| compound | symmetry | functional | heat of formation [eV atom⁻¹] |
|---|---|---|---|
| monoclinic Hg2GeF6 | C2/m | PBE0 | -2.02 |